{"formula": "GeOSe", "sg": "P21/c", "xc": "r²SCAN+rVV10", "average net Bader charge per Ge atom [e]": 1.80, "average net Bader charge per O atom [e]": -1.26, "average net Bader charge per Se atom [e]": -0.54}
{"formula": "La3Fe2Co6Ni", "sg": "R-3m", "xc": "r²SCAN", "total magnetic moment per atom [μ_B/atom]": 0.98}
{"formula": "BaZrZnAs3", "sg": "P21/m", "xc": "r²SCAN+rVV10", "CIELAB lightness L*": 65, "redness (a*)": 4, "b*": 4, "C* (CIELAB color)": 6}
{"formula": "Bi3Sb2", "sg": "Cm", "xc": "r²SCAN+rVV10", "elastic constant C11 [GPa]": 44.0, "elastic constant C12 [GPa]": 15.4, "elastic constant C13 [GPa]": 29.5, "elastic constant C22 [GPa]": 89.2, "elastic constant C23 [GPa]": 33.5, "elastic constant C33 [GPa]": 70.1}
{"formula": "ordered BaGe2.5Si1.5O9", "sg": "P-6", "xc": "r²SCAN", "band-gap shift per unit pressure [meV/GPa]": 56.3, "calculated V(dE_g/dV) [eV]": -7.00, "calculated rate of change of the minimum vertical gap with the natural logarithm of volume [eV]": -7.14, "bulk modulus −V(∂P/∂V) [GPa]": 124}
{"formula": "Ba8Mn3N8", "sg": "C2/m", "xc": "r²SCAN", "Ba-5d N(EF) per eV per Ba atom": 0.25, "Mn-3d N(EF) per eV per Mn atom": 0.85, "N-2p N(EF) per eV per N atom": 0.30}
{"formula": "Ba2Pt4GaGe3", "sg": "P-4m2", "xc": "r²SCAN", "R(450 nm) [%]": 46, "R(550 nm) [%]": 58, "R(633 nm) [%]": 61, "R(650 nm) [%]": 61}
{"formula": "FrRb2PtO2", "sg": "Pnnm", "xc": "r²SCAN+rVV10", "E(VB) − E(VB−1) in the spin channel of the valence-band maximum [eV]": 0.00}